Computed values

## V₂CrFe (space group #123)
r2SCAN meta-GGA results
interband ε2 (3 eV): 25
interband ε2 (5 eV): 11

## BaGd₂PdO₅(001) surface (space group #127), outermost layer a half layer of O, subsurface Gd₂O, from the bulk band edges
r2SCAN meta-GGA results
surface electron affinity: 3.46 eV